Computed values

PET-MAD-S 1.6 (machine-learned potential) predicts that Nb3C2 (P63/mmc) has a unit cell volume of 134.8 Å³ and a number of formula units Z of 2.
PBEsol predicts that PtNiNb2Si4 (P-4m2) has a unit cell volume of 114.2 Å³ and a number of formula units Z of 1.
r2SCAN predicts that Ga3Rh2Sc2Ge (Cm) has a unit cell volume (Z = 2) of 263.2 Å³.
r2SCAN predicts that LaTaON2 (P21/c) has a unit cell volume (Z = 4) of 263.8 Å³ and a volume per atom of 13.19 Å³.
r²SCAN+D3(BJ) gives CSe2 (P42/mnm) (remark: doubtful) a unit cell volume (Z = 2) of 186.0 Å³.
PET-MAD-S 1.6 (machine-learned potential) gives GaAlPd4S6 (P1) a unit cell volume of 229.4 Å³, a number of formula units Z of 1 and a volume per atom of 19.12 Å³.
revTPSS predicts that Be (P63/mmc) has a unit cell volume of 15.76 Å³ and a number of atoms in the cell of 2.
r2SCAN gives rock-salt ZnO (Fm-3m) a unit cell volume (Z = 4) of 78.31 Å³ and a volume per atom of 9.789 Å³.
SevenNet-0 (machine-learned potential) gives AlB2-type LuB2 (P6/mmm) a unit cell volume (Z = 1) of 33.88 Å³.
PBEsol predicts that SbPSe (P4/nmm) has a unit cell volume (6 atoms) of 129.4 Å³.
PET-OMAD-S (machine-learned potential) gives AgScSr2Te4 (P2/m) a unit cell volume of 242.4 Å³ and a number of formula units Z of 1.
r2SCAN gives HfTiPt6 (P4/mmm) a unit cell volume of 124.6 Å³ and a number of formula units Z of 1.